Computed values

r2SCAN meta-GGA predicts that tetragonal Nb₃Si₂ [P4/mbm, No. 127] (+1.6% biaxial strain in the (100) plane) has a density of states within about 0.2 eV of the Fermi energy of 0.627 states/eV per atom, a strain energy per atom of 8.701 meV/atom and a mean in-plane stress σ_∥ (positive = tensile) of 5.699 GPa.
WC predicts that tetragonal V₂Pt₃Zn [P4/mmm, No. 123] (+1.6% biaxial strain in the (110) plane) has a density of states within about 0.2 eV of the Fermi energy of 0.611 states/eV per atom.